Computed values

Task: estimate the DFT code (r2SCAN) result for MoTe$_{2}$ grown at 550 °C (anion share 0.7) with Nb at a doping level of 10^19.8 cm⁻³.
Answer: log10 hole carrier concentration (cm-3) 19.80, acceptor ionization energy E$_{A}$ 0.0649 eV and μ − μ$_{sat}$ -0.258 eV

Task: estimate the VASP (PBEsol with hybrid band edges) result for zinc-doped GaAs with a dopant concentration of 10^18.8 cm⁻³, annealed at 475 °C after growth at 475 °C, an anion share of 0.33 and a hydrogen partial pressure of 10^−1 bar.
Answer: log10 hole carrier concentration (cm-3) 18.80, acceptor ionization energy E$_{A}$ 0.0223 eV and μ − μ$_{sat}$ 0.0301 eV

Q: What does our DFT code (r2SCAN) give for SnS, doped with 10^18.56 cm⁻³ Na, grown at 300 °C with anion share 1?
A: The log10 hole carrier concentration (cm-3) is 19.46 and the μ − μ$_{sat}$ is -0.287 eV.

Q: What does our DFT code (r2SCAN) give for MoS2 with 30% WS2, doped with 10^20.7 cm⁻³ Nb, grown at 1100 °C with anion share 0.75 and 10^−4 bar of hydrogen, annealed at 675 °C (remark: hydrogen from H2 or its compound with the anion, whichever gives it the lower chemical potential)?
A: The log10 hole carrier concentration (cm-3) is 20.70, the solid solubility as log10(atoms/cm³) is 20.84 and the μ − μ$_{sat}$ is -0.113 eV.

Q: What does VASP (PBEsol with hybrid band edges) give for MoS$_{2}$ incorporating 10% WS$_{2}$ and 10^20.6 niobium atoms per cm³, grown at 800 °C with anion share 0.7 under a hydrogen pressure of 10^−2 bar and subsequently heat-treated at 500 °C (remark: hydrogen from H2 or its compound with the anion, whichever gives it the lower chemical potential)?
A: The log10 hole carrier concentration (cm-3) is 20.60, the solid solubility as log10(atoms/cm³) is 20.39 and the μ − μ$_{sat}$ is 0.280 eV.

Task: estimate the HSE06 defect energies in mass action result for aluminum-doped 4H-SiC with a doping concentration of 10^18.3 cm⁻³, grown at 1350 °C, an anion share of 0.6 and a hydrogen pressure of 10^−1 bar (remark: hydrogen from H2 or its compound with the anion, whichever gives it the lower chemical potential).
Answer: log10 hole carrier concentration (cm-3) 17.26, base-10 logarithm of the compensating charge per cubic centimeter 13.48 and μ − μ$_{sat}$ -0.342 eV

Q: What does VASP (PBEsol) give for BP grown at 1100 °C (anion share 0.6) with Be at a doping level of 10^19.55 cm⁻³?
A: The log10 hole carrier concentration (cm-3) is 19.55, the acceptor ionization energy E$_{A}$ is 0.0710 eV and the μ − μ$_{sat}$ is 0.0669 eV.

Task: estimate the DFT code (r2SCAN) result for GaAs incorporating 25% AlAs and 10^18.35 beryllium atoms per cm³, grown at 400 °C with anion share 1 under a hydrogen pressure of 10^−1 bar and subsequently heat-treated at 400 °C.
Answer: log10 hole carrier concentration (cm-3) 18.26 and μ − μ$_{sat}$ -0.0609 eV

Q: What does VASP (PBEsol) give for WS$_{2}$ grown at 900 °C (anion share 0.8) with Nb at a doping level of 10^20.55 cm⁻³?
A: The log10 hole carrier concentration (cm-3) is 20.55, the acceptor ionization energy E$_{A}$ is 0.110 eV and the μ − μ$_{sat}$ is -0.183 eV.

Task: estimate the VASP (PBEsol with hybrid band edges) result for Si, doped with 10^18.8 cm⁻³ Ga, grown at 850 °C with 10^−2.5 bar of hydrogen.
Answer: log10 hole carrier concentration (cm-3) 18.71, acceptor ionization energy E$_{A}$ 0.0431 eV, base-10 logarithm of the compensating charge per cubic centimeter 12.6, solid solubility as log10(atoms/cm³) 19.35 and μ − μ$_{sat}$ -0.230 eV

Task: estimate the VASP (PBEsol) result for SnO grown at 540 °C (anion share 1) with Li at a doping level of 10^19.15 cm⁻³.
Answer: log10 hole carrier concentration (cm-3) 19.43, acceptor ionization energy E$_{A}$ 0.0606 eV and μ − μ$_{sat}$ -0.0703 eV

Q: What does VASP (PBEsol with hybrid band edges) give for BP incorporating 40% BAs and 10^17.65 magnesium atoms per cm³, grown at 900 °C with anion share 0 under a hydrogen pressure of 10^−3 bar and subsequently heat-treated at 575 °C?
A: The log10 hole carrier concentration (cm-3) is 16.86 and the μ − μ$_{sat}$ is 3.08 eV.

Task: estimate the DFT code (r2SCAN) result for Si:B ([B] = 10^20.41 cm⁻³) grown at 1200 °C.
Answer: log10 hole carrier concentration (cm-3) 20.41, acceptor ionization energy E$_{A}$ 0.0274 eV and μ − μ$_{sat}$ 0.141 eV

Task: estimate the VASP (PBEsol with hybrid band edges) result for GaAs, doped with 10^15.4 cm⁻³ Mg, grown at 625 °C with anion share 0.5 and 10^−1 bar of hydrogen, annealed at 450 °C.
Answer: log10 hole carrier concentration (cm-3) 15.40, base-10 logarithm of the compensating charge per cubic centimeter 12.21 and μ − μ$_{sat}$ -0.852 eV

Q: What does our DFT code (r2SCAN) give for germanium-doped GaSb with a dopant concentration of 10^19.45 cm⁻³, annealed at 450 °C after growth at 700 °C, an anion share of 0 and a hydrogen partial pressure of 10^−1 bar?
A: The log10 hole carrier concentration (cm-3) is 19.86, the base-10 logarithm of the compensating charge per cubic centimeter is 13.95, the solid solubility as log10(atoms/cm³) is 20.74 and the μ − μ$_{sat}$ is -0.633 eV.

Task: estimate the VASP (PBEsol with hybrid band edges) result for GeSi:Ga (40% Si, N_Ga = 10^17.2 cm⁻³, T$_{growth}$ = 900 °C).
Answer: log10 hole carrier concentration (cm-3) 17.17 and μ − μ$_{sat}$ -1.14 eV